Formula  Symmetry  Theory  Energy above the ground-state hull [meV per atom]  Atomisation energy per atom [eV per atom]  Mass density [g/cc]  SOC-corrected formation energy [eV per atom]
SrCdBiI  R-3m, rhombohedral  r2SCAN+rVV10  13  2.84  6.00  -1.001